DFT results

Calculations on Mn2GeMoO7 (Cm) with PET-OMat-S (machine-learned potential) yield a cell volume V of 302.4 Å³ and a number of atoms in the cell of 22.
Calculations on ZrTaP (Pnma) with r²SCAN yield a conventional cell volume (Z = 4) of 203.5 Å³.